Simulation summary

Task: estimate the DFT (r2SCAN) result for double perovskite Ba2MgTeO6.
Answer: unit cell volume 538.8 Å³ and number of atoms in the cell 40

Task: estimate the DFT (r2SCAN) result for Ta5VC6 [P-3m1].
Answer: unit cell volume 129.3 Å³ and number of formula units Z 1

Q: What does r2SCAN+D3(BJ) give for AgNO2 [Imm2]?
A: The unit cell volume is 103.4 Å³, the number of atoms in the cell is 8 and the volume per atom is 12.92 Å³.

Task: estimate the DFT (r2SCAN) result for HfAuZn4 [F-43m].
Answer: unit cell volume 375.6 Å³ and number of atoms in the cell 24

Q: What does PET-OMat-S (machine-learned potential) give for Ta2Ti2Mo5 [Fmm2]?
A: The unit cell volume is 589.2 Å³ and the number of atoms in the cell is 36.

Task: estimate the PET-OMat-S (machine-learned potential) result for hexagonal Ni2In [P63/mmc].
Answer: unit cell volume (6 atoms) 84.05 Å³

Task: estimate the r2SCAN+U result for K2Ti4O9 [C2/c].
Answer: unit cell volume (120 atoms) 1604 Å³

Task: estimate the DFT (r2SCAN) result for Be3InBP4 [P-43m].
Answer: unit cell volume (9 atoms) 145.3 Å³

Q: What does DFT-PBEsol give for UNCl [P4/nmm]?
A: The unit cell volume is 101.4 Å³ and the number of atoms in the cell is 6.

Task: estimate the DFT (r2SCAN) result for Ba(ClO4)2 [C2/m].
Answer: unit cell volume (22 atoms) 305.8 Å³

Task: estimate the SevenNet-l3i5 (machine-learned potential) result for InBN2 [P3m1].
Answer: unit cell volume (Z = 1) 43.25 Å³

Q: What does vdW-DF3-opt1 give for TaVMn [Imma]?
A: The unit cell volume (Z = 4) is 164.1 Å³.

Task: estimate the DFT-PBEsol result for CuAg3In2 [P1].
Answer: unit cell volume (Z = 1) 104.4 Å³

Q: What does DFT (r2SCAN) give for BaTa2Se2S4 [Cm]?
A: The unit cell volume (Z = 2) is 504.8 Å³ and the volume per atom is 28.04 Å³.

Task: estimate the DFT (r2SCAN) result for GaAlAsBi [R3m].
Answer: unit cell volume (hexagonal axes, 12 atoms) 328.8 Å³ and volume per atom 27.40 Å³

Q: What does DFT-PBEsol give for CuCo [R-3m]?
A: The unit cell volume (hexagonal axes) is 65.09 Å³ and the number of atoms in the cell is 6.